tetragonal InBO2 [P41, tetragonal] / r²SCAN / E_form: -1.94 eV per atom
tetragonal La2Au3InAl4 [P-4m2, tetragonal] / r²SCAN / magnitude of CQ(In): 276 MHz / highest zero-field quadrupole resonance frequency of the In nuclei: 46.0 MHz
tetragonal ordered CuTe0.25Se0.5S0.25 [I-4, tetragonal] / r²SCAN / C11: 85.4 GPa / C12: 73.4 GPa / C13: 71.2 GPa / C33: 90.0 GPa / C44: 20.2 GPa / C66: 22.4 GPa
monoclinic Al2V2O7 [C2/c, monoclinic] / r2SCAN+U / energy above the convex hull: 80 meV/atom / density ρ: 3.54 g cm⁻³
trigonal WMo2O8 [P-3m1, trigonal], (001) in-plane biaxial strain of +1% / PBEsol+DMFT / maximum PM-phase persistent d-shell moment: 0.112 μ_B / largest unscreened (instantaneous) d-shell local moment: 1.593 μ_B / m*/m_band: 1.072
cubic Lu2O3(110) with a TaN(10-10) (P-6m2) overlayer / r2SCAN+rVV10 / minimum interfacial distance: 1.87 Å / interface dipole: 3.13 eV
tetragonal CuGaSe2(101) with a cubic ZnSe(110) overlayer, coincidence cell 2 / r2SCAN+rVV10 / interfacial work of separation: 0.331 J/m² / minimum interfacial distance: 2.32 Å / interface dipole: 0.0383 eV
cubic Mg3Ge6P8 [P4332, cubic] / r²SCAN / shear modulus: 32.0 GPa / Young modulus: 79.7 GPa / Poisson ratio: 0.24 / density ρ: 3.32 g cm⁻³ / bulk modulus B: 51.8 GPa / universal anisotropy index A^U: 0.27
Ca4Mg3Cu [P4/mmm] / r²SCAN / E_form: -0.04 eV per atom
Sm2Fe17N3 [R-3m] / r²SCAN / Fermi-level density of states: 0.39 per eV per atom
triclinic Pb5Ti5O14 [P1, triclinic] / r2SCAN+U / B0: 59 GPa
monoclinic Cu3Ag [C2/m, monoclinic] / r²SCAN / Cu 3d partial density of states at the Fermi level per eV per Cu atom: 0.099 / Ag 4d partial density of states at the Fermi level per eV per Ag atom: 0.050
Sr(SCN)2 [C2/c] / r²SCAN / Fröhlich coupling constant αh: 5.6 / dimensionless Fröhlich coupling strength for conduction electrons: 5.4
orthorhombic Sr2IrSi [Amm2, orthorhombic] / r²SCAN / ε2^inter(0.5 eV): 19 / ε2^inter(0.75 eV): 22 / ε2^inter(1 eV): 19 / ε2^inter(1.25 eV): 14 / ε2^inter(1.5 eV): 16 / ε2^inter(2 eV): 14
Li2InGaS4 [I-4] / r²SCAN / valence-band separation Ev1 − Ev2: 0.02 eV
orthorhombic BaSi2O2N2 [Cmc21, orthorhombic] / r²SCAN / upper bound on the polarization switching barrier: 273 meV/atom / upper bound on the polar well depth: 273 meV/atom / upper bound on the theoretical polarization switching field: 217 MV/cm / energy of the nonpolar reference structure relative to the polar phase: 273 meV/atom
cubic TiCoPdGa [F-43m, cubic] / r2SCAN with spin–orbit coupling / magnetic anisotropy energy (MAE): -0.011 meV per magnetic atom
trigonal KNiAu3(CN)6 [P312, trigonal] / r2SCAN shifted to the HSE06 gap / long-wavelength limit of the optical refractive index n∞: 1.96 / electronic part of the relative permittivity (εel): 3.86 / n at 589 nm: 2.07 / long-wavelength Δn: 0.090 / birefringence at 589 nm: 0.031 / Abbe number Vd: 9.9
monoclinic CsRb2CeF6 [P21/c, monoclinic] / r2SCAN+U / volume: 23.4 Å3/atom
monoclinic K2SnSeTe [P21/m, monoclinic], substitutional Bi impurity at the Te site (BiTe), 25% Bi doping / r²SCAN / a: 9.236 Å / b-axis lattice constant: 4.410 Å / lattice parameter c: 9.891 Å / average of the 2 shortest interatomic distances from the doping site: 2.981 Å / ΔV/V (per-atom volumes): -0.300 %
monoclinic InUI6 [C2/m, monoclinic] / r2SCAN+rVV10 / E_form: -0.84 eV per atom
monoclinic InSeF [C2/m, monoclinic], hole transport / r2SCAN with spin–orbit coupling / 600 K Seebeck coefficient when doped to 1e+18 carriers per cubic centimeter: 661 μV/K / 600 K Seebeck coefficient when doped to 1e+19 carriers per cubic centimeter: 463 μV/K / 600 K Seebeck coefficient when doped to 1e+20 carriers per cubic centimeter: 268 μV/K / 600 K Seebeck coefficient when doped to 1e+21 carriers per cubic centimeter: 87 μV/K
monoclinic Cu2ZnGeTe3S [Cm, monoclinic], substitutional N impurity at the S site (NS) / HSE06 / charge-state transition level (0/1-) referenced to the VBM: 0.05 eV / charge-state transition level (0/1-) under the CBM: 0.44 eV
rhombohedral LaIrAs2 [R-3m, rhombohedral] / r²SCAN / E_form: -1.05 eV per atom